When Li2Pb3NpS6 in C2/m is calculated with r2SCAN shifted to the HSE06 gap, the computed absorption onset energy minus bandgap is 0.23 eV, the direct optical absorption onset E$_{onset}$ at 10 μm⁻¹ is 3.18 eV, the direct-transition absorption coefficient α(589 nm) is 0.032 per μm and the ideal solar cell efficiency for a 0.5 μm thick absorber with direct absorption only is 16.2 %.
When tetragonal Hf$_{3}$Pd$_{4}$Sb$_{4}$ in I$\bar{4}$2m is calculated with r2SCAN shifted to the HSE06 gap, the computed absorption onset energy minus bandgap is 0.64 eV, the direct optical absorption onset E$_{onset}$ at 10 μm⁻¹ is 1.68 eV, the direct-transition absorption coefficient α(589 nm) is 33 per μm and the ideal solar cell efficiency for a 0.5 μm thick absorber with direct absorption only is 14.4 %.